{"compound": "Ni (110) with an orthorhombic SrZrO3 (001) overlayer", "method": "r²SCAN+rVV10", "remark": "this method missed its lab check", "electronic permittivity of the film along the normal": 4.28}
{"compound": "WN (10-10) with a LaOBr (001) overlayer", "method": "r²SCAN+rVV10", "remark": "this method missed its lab check", "electronic permittivity of the film along the normal": 4.27}
{"compound": "Pmc21 ScAlN2(010) on Pm-3m RuAl(110)", "method": "r²SCAN+rVV10", "remark": "this method missed its lab check", "electronic permittivity of the film along the normal": 5.24}
{"compound": "Fm-3m HfO2(110), distorted by relaxation, on Fm-3m Pt(110), which rearranged", "method": "r²SCAN+rVV10", "remark": "this method missed its lab check", "electronic permittivity of the film along the normal": 4.70}